Computed values

| compound | space group | case | method | remark | result |
|---|---|---|---|---|---|
| C24H14O | P2_1, monoclinic | - | r2SCAN+rVV10 | - | energy separation ΔE to the next valence band 0.00 eV |
| h-LiMnBO3 | - | - | r2SCAN+U and HSE06 | - | elastic stiffness C11 207 GPa; elastic stiffness C12 77.0 GPa; elastic stiffness C13 56.5 GPa; elastic stiffness C33 152 GPa; elastic stiffness C44 11.4 GPa |
| Br2 Tl1 | Pnna, orthorhombic | - | r2SCAN+rVV10 shifted to the HSE06 gap | - | refractive index at 589 nm for light polarized along a 2.28; index of refraction along b at a wavelength of 589 nm 2.30; n (E ∥ c, λ = 589 nm) 2.29 |
| Ca1 Cr1 Fe1 P2 | I-4m2, tetragonal | - | r²SCAN | - | EFG tensor eigenvalue V_zz for Ca -1.19 ×10²¹ V/m²; Ca quadrupolar asymmetry parameter η_Q 0.00; Ca quadrupolar coupling magnitude 1.17 MHz; highest Ca NQR frequency 0.251 MHz; EFG tensor eigenvalue V_zz for Cr 2.92 ×10²¹ V/m²; Cr quadrupolar asymmetry parameter η_Q 0.00 |
| a-Ge0.05As0.11Se0.84 | - | - | r2SCAN+rVV10 | a learned potential made the glass | density (d) 4.284 g cm⁻³; elastic modulus (E) 13.182 GPa; CN_avg 2.213; avg. bond length 2.385 Å; formation energy relative to the pure elements 0.015 eV/atom |
| BaDy2NiO5 | Immm | (100) surface, ending in BaDy2NiO5 over BaDy2NiO5, from the bulk band edges | HSE06 | 4f levels left out | E_vac − E_VBM 4.5 eV |
| Li3 Mg2 Np1 O6 | C2/m, monoclinic | - | r²SCAN | - | spontaneous magnetization 0.19 T |
| Pb3 S2 Te1 | P-3m1, trigonal | P3m1 ordering, 33% unlike pairs | GGA-PBEsol | - | formation energy from the elements -0.5 eV/atom |